First-principles data

Task: estimate the AM05 result for CsLi2I3 (No. 115).
Answer: cell volume V 234.0 Å³, number of atoms in the cell 6 and volume per atom 38.99 Å³

Q: What does PBE+D3(BJ) give for WS2 (No. 194)?
A: The unit cell volume is 104.4 Å³ and the number of atoms in the cell is 6.

Q: What does SCAN+rVV10 give for rhombohedral perovskite KNbO3?
A: The unit-cell volume (hexagonal axes) is 192.9 Å³ and the number of atoms in the cell is 15.

Q: What does DFT-LDA give for Al3As2Sb (No. 8)?
A: The cell volume is 589.5 Å³, the number of formula units Z is 4 and the volume per atom is 24.56 Å³.